First-principles data

Q: What does r²SCAN with HSE06 band edges give for the V_O defect in ZrHf₇O₁₆ (P1, #1) (Wyckoff position 1a at (0.19, 0.55, 0.4), chemical potentials most favourable to the defect) (remark: further charges may be stable)?
A: The formation energy at the VBM for charge state +2 is -6.25 eV, the formation energy at the VBM for charge state +1 is -2.73 eV and the formation energy at the VBM for charge state 0 is 1.32 eV.

Task: estimate the r²SCAN with HSE06 band edges result for Te vacancy in Cu2Ga2TeS3 (C2) (in the growth that favours it most) (remark: further charges may be stable).
Answer: formation energy at the VBM for charge state +2 1.08 eV, formation energy at the VBM for charge state +1 2.07 eV, formation energy at the VBM for charge state 0 1.70 eV, formation energy at the VBM for charge state -1 3.10 eV and formation energy at the VBM for charge state -2 4.72 eV

Task: estimate the r²SCAN with HSE06 band edges result for the Li_Zn defect in zinc oxide (P6₃mc, #186) (Wyckoff position 2a at (0, 0, 0), chemical potentials most favourable to the defect) (remark: further charges may be stable).
Answer: formation energy at the VBM for charge state -1 2.03 eV

Q: What does r²SCAN with HSE06 band edges give for the In_Cd defect in chalcopyrite cadmium silicon arsenide (I4̄2d, #122) (in the growth regime where the defect forms most readily) (remark: further charges may be stable)?
A: The formation energy at the VBM for charge state +1 is -0.38 eV, the formation energy at the VBM for charge state 0 is 1.05 eV and the formation energy at the VBM for charge state -1 is 3.07 eV.

Q: What does r²SCAN+rVV10 with HSE06 band edges give for Se vacancy in Sr2TbAlSe5 (Cmc21) (site 4a at 0 0.5 0.91, in the growth that favours it most) (remark: further charges may be stable)?
A: The formation energy at the VBM for charge state +2 is -1.04 eV, the formation energy at the VBM for charge state +1 is 0.20 eV and the formation energy at the VBM for charge state 0 is 1.49 eV.

Task: estimate the r²SCAN with HSE06 band edges result for interstitial In in Sc2In4O9 (P-3c1) (in the growth that favours it most) (remark: further charges may be stable).
Answer: formation energy at the VBM for charge state +3 -5.44 eV

Q: What does r²SCAN+rVV10 with HSE06 band edges give for the N_S defect in InSbS (C2/m, #12) (in the growth regime where the defect forms most readily)?
A: The formation energy at the VBM for charge state +1 is 3.68 eV, the formation energy at the VBM for charge state 0 is 3.20 eV and the formation energy at the VBM for charge state -1 is 3.27 eV.

Q: What does r²SCAN with HSE06 band edges give for the Hᵢ defect in TaAgS₃ (Cmcm, #63) (in the growth regime where the defect forms most readily)?
A: The formation energy at the VBM for charge state +1 is 1.02 eV, the formation energy at the VBM for charge state 0 is 1.38 eV and the formation energy at the VBM for charge state -1 is 2.43 eV.

Q: What does r²SCAN+rVV10 with HSE06 band edges give for La on Bi's site in BiSbTe3 (P2/m) (in the growth that favours it most)?
A: The formation energy at the VBM for charge state 0 is 0.73 eV.

Q: What does r²SCAN with HSE06 band edges give for the V_Cu defect in In₂Cu₂Se₃S (C2, #5) (in the growth regime where the defect forms most readily)?
A: The formation energy at the VBM for charge state 0 is 0.57 eV and the formation energy at the VBM for charge state -1 is 0.61 eV.

Q: What does r²SCAN with HSE06 band edges give for the V_F defect in Sr₃B₆O₁₁F₂ (P2₁, #4) (Wyckoff position 2a at (0.34, 0.44, 0.9), chemical potentials most favourable to the defect) (remark: further charges may be stable)?
A: The formation energy at the VBM for charge state +1 is -3.40 eV, the formation energy at the VBM for charge state 0 is 1.71 eV and the formation energy at the VBM for charge state -1 is 7.85 eV.

Task: estimate the r²SCAN with HSE06 band edges result for the B_C defect in calcium carbide (I4/mmm, #139) (in the growth regime where the defect forms most readily).
Answer: formation energy at the VBM for charge state +1 -1.44 eV and formation energy at the VBM for charge state 0 1.10 eV

Task: estimate the r²SCAN with HSE06 band edges result for the Sr_Cs defect in Cs₂I₄O₁₁ (P2₁/c, #14) (Wyckoff 4e, x = 0.37, y = 0.25, z = 0.43, equilibrated with the competing phases the compound would decompose into).
Answer: formation energy at the VBM for charge state +1 -0.23 eV, formation energy at the VBM for charge state 0 2.88 eV and formation energy at the VBM for charge state -1 5.08 eV

Task: estimate the r²SCAN+rVV10 with HSE06 band edges result for the Te_Cd defect in Zn₃CdTe₄ (P4̄3m, #215) (in the growth regime where the defect forms most readily) (remark: further charges may be stable).
Answer: formation energy at the VBM for charge state +3 1.64 eV, formation energy at the VBM for charge state +2 1.01 eV, formation energy at the VBM for charge state +1 1.28 eV, formation energy at the VBM for charge state 0 1.84 eV, formation energy at the VBM for charge state -1 3.29 eV and formation energy at the VBM for charge state -2 4.70 eV

Q: What does r²SCAN with HSE06 band edges give for the V_Ag defect in AgLa₂P₂O (C2/m, #12) (in the growth regime where the defect forms most readily)?
A: The formation energy at the VBM for charge state 0 is 0.74 eV and the formation energy at the VBM for charge state -1 is 0.76 eV.

Q: What does r²SCAN+rVV10 with HSE06 band edges give for the S_Se defect in Sr₄SeS₃ (C2/m, #12) (in the growth regime where the defect forms most readily)?
A: The formation energy at the VBM for charge state 0 is -0.01 eV.

Task: estimate the r²SCAN with HSE06 band edges result for the La_Sr defect in hexagonal strontium aluminate (P6₃, #173) (Wyckoff position 2a at (0, 0, 0), chemical potentials most favourable to the defect) (remark: further charges may be stable).
Answer: formation energy at the VBM for charge state +1 -3.90 eV

Task: estimate the r²SCAN with HSE06 band edges result for the Ga_Sc defect in Ga₅Sc₃O₁₂ (Ia3̄d, #230) (in the growth regime where the defect forms most readily).
Answer: formation energy at the VBM for charge state 0 1.41 eV and formation energy at the VBM for charge state -1 6.03 eV

Q: What does r²SCAN with HSE06 band edges give for the Co_Zn defect in LiNbO3-type zinc metatitanate (R3c, #161) (in the growth regime where the defect forms most readily) (remark: further charges may be stable)?
A: The formation energy at the VBM for charge state +3 is -4.00 eV, the formation energy at the VBM for charge state +2 is -3.31 eV, the formation energy at the VBM for charge state +1 is -2.18 eV and the formation energy at the VBM for charge state -1 is 3.48 eV.

Q: What does r²SCAN with HSE06 band edges give for the F_O defect in Nb₂Mg₄O₉ (P3̄c1, #165) (6f (0.29, 0, 0.25), growth limit minimizing the defect's ΔH_f) (remark: further charges may be stable)?
A: The formation energy at the VBM for charge state +1 is -3.25 eV, the formation energy at the VBM for charge state 0 is 1.02 eV and the formation energy at the VBM for charge state -1 is 6.02 eV.

Task: estimate the r²SCAN with HSE06 band edges result for the La_Ca defect in calcium metavanadate (C2/m, #12) (in the growth regime where the defect forms most readily).
Answer: formation energy at the VBM for charge state +1 -2.45 eV and formation energy at the VBM for charge state 0 1.01 eV

Task: estimate the r²SCAN with HSE06 band edges result for the Sᵢ defect in Zn₂TeS (Cm, #8) (in the growth regime where the defect forms most readily) (remark: further charges may be stable).
Answer: formation energy at the VBM for charge state 0 2.48 eV and formation energy at the VBM for charge state -2 6.18 eV

Q: What does r²SCAN with HSE06 band edges give for the Fe_Zn defect in AlZnPSe (R3m, #160) (in the growth regime where the defect forms most readily) (remark: further charges may be stable)?
A: The formation energy at the VBM for charge state +1 is 0.21 eV, the formation energy at the VBM for charge state 0 is 0.95 eV and the formation energy at the VBM for charge state -1 is 3.19 eV.

Q: What does r²SCAN+rVV10 with HSE06 band edges give for the O_As defect in Cd₂GeSiAs₄ (I4̄, #82) (in the growth regime where the defect forms most readily)?
A: The formation energy at the VBM for charge state +1 is 2.27 eV, the formation energy at the VBM for charge state 0 is 2.54 eV and the formation energy at the VBM for charge state -1 is 2.93 eV.